Calculated properties

Crystal; Space group; System; Functional; ω at 50% κph accumulation [1/cm]; ω at 90% κph accumulation [1/cm]
RbSn4S8; C2/m, No. 12; at a temperature of 600 K; r²SCAN+rVV10; 58; 141
Mg2TiSiN4; Pmn21, No. 31; at a temperature of 600 K; r²SCAN; 113; 281
MgAl2Se4; R-3m; at 600 K; r²SCAN+rVV10; 64; 118
CaAl2As2O7; R32, No. 155; at a temperature of 300 K; r²SCAN; 67; 151
ErAgTe2; P-421m, No. 113; at a temperature of 300 K; r²SCAN+rVV10; 23; 71
LaCu2O4; C2/c, No. 15; at a temperature of 300 K; r²SCAN; 61; 148
Sr2SnS3F2; Pnma, No. 62; at a temperature of 600 K; r²SCAN; 44; 141
CaBi2O4; C2/m, No. 12; at a temperature of 300 K; r²SCAN+rVV10; 50; 228
α-LaS2; P21/c, No. 14; at a temperature of 600 K; r²SCAN; 54; 135
InHf3F15; R-3c, No. 167; at a temperature of 600 K; r²SCAN; 65; 190
Ba3TiSn2O9; P-3m1, No. 164; at a temperature of 300 K; r²SCAN; 64; 222
La2MgNiO6; R-3, No. 148; at a temperature of 600 K; r²SCAN+U; 103; 422
Cu3PSe4; I-42m, No. 121; at a temperature of 300 K; r²SCAN; 28; 73
K2PbO3; P63/mcm, No. 193; at a temperature of 300 K; r²SCAN; 48; 136
Cs2NaScP2; Ibam, No. 72; at a temperature of 300 K; r²SCAN+rVV10; 40; 169
BaBe2(BO3)2; Fddd, No. 70; at a temperature of 300 K; r²SCAN; 80; 404